DFT results

compound  space group  case  theory  remark  result
HfS2  P2_1/m  holes  HSE06+SOC  -  maximum S²σ/τ at 300 K for abs(S) ≥ 100 μV/K 8.5 ×10¹⁰ W/(m K² s)
Sn2In3  Immm  -  DFT (r2SCAN)  -  imaginary part of the interband dielectric function at 0.5 eV 71; imaginary part of the interband dielectric function at 0.75 eV 43; imaginary part of the interband dielectric function at 1 eV 40; imaginary part of the interband dielectric function at 1.25 eV 39; imaginary part of the interband dielectric function at 1.5 eV 37; imaginary part of the interband dielectric function at 2 eV 22
CuCdY2  P4/mmm  -  DFT (PBEsol)  without LO-TO splitting  maximum zone-center phonon frequency (no LO-TO splitting) 172 cm^-1
B2 BeTi  -  holes  HSE06+SOC  -  Seebeck coefficient (1e+18 cm⁻³ doping, 600 K) 38 uV/K; Seebeck coefficient (1e+19 cm⁻³ doping, 600 K) 38 uV/K; Seebeck coefficient (1e+20 cm⁻³ doping, 600 K) 38 uV/K; Seebeck coefficient (1e+21 cm⁻³ doping, 600 K) 35 uV/K
Bi4As2S3  P-3m1  interstitial Be  the study of a defect (r2SCAN+rVV10, against HSE06's band edges)  -  E_form (mid-gap Fermi level, growth conditions favoring the defect) 0.01 eV; formation energy of the interstitial with the Fermi level at midgap, referenced to the pure element -1.71 eV
Zr3HfSTe7  P3m1  Y substituting for Hf, 1 of 4 replaced  rev-vdW-DF2  doubtful: it includes the strain energy of another functional's geometry  substitution energy -0.73 eV
GaMnPd2  I4/mmm  -  DFT (r2SCAN)  -  magnitude of the Mn quadrupole coupling constant 2.90 MHz; highest Mn NQR frequency 0.871 MHz; V_zz at the Ga nucleus 0.60 ×10²¹ V/m²; magnitude of the Ga quadrupole coupling constant 2.46 MHz; highest Ga NQR frequency 1.23 MHz
BiNbO4  I41/a  holes  HSE06+SOC  -  Seebeck coefficient (1e+18 cm⁻³ doping, 900 K) 777 uV/K; Seebeck coefficient (1e+19 cm⁻³ doping, 900 K) 578 uV/K; Seebeck coefficient (1e+20 cm⁻³ doping, 900 K) 380 uV/K; Seebeck coefficient (1e+21 cm⁻³ doping, 900 K) 186 uV/K
InBa2NaTe3  R3m  -  at 0 K, r2SCAN  -  maximum r_ij^S 8.60 pm/V; maximum clamped electro-optic figure of merit n³r 131.0 pm/V; highest ratio of constant-strain n³r to relative permittivity along the field 10.51 pm/V
ZrCoRhZn  F-43m  -  DFT (r2SCAN)  -  plasma energy ħω_p 3.14 eV; RMS Fermi velocity 4.26 ×10⁵ m/s; figure of merit ρ_0λ 23.2 ×10⁻¹⁶ Ω m²
Sr8PtSi2O14  C2  Sr on Pt's site  r2SCAN with HSE06 band edges  further charges may be stable  zero-phonon transition energy for electron capture by the q = -1 defect 2.55 eV; reorganisation energy λ for electron capture by a centre of charge -1 1.42 eV; average vibrational quantum for electron capture by a centre of charge -1 43 meV; lower-bound estimate of the Huang–Rhys parameter S for electron trapping in charge state -1 33.1; configuration-coordinate crossing-point barrier for electron capture by the -1 charge state 0.23 eV; emission peak energy for radiative electron capture in charge state -1 1.13 eV
TiAs  P-6m2  -  TPSS  -  average volume per atom 17.5 A^3/atom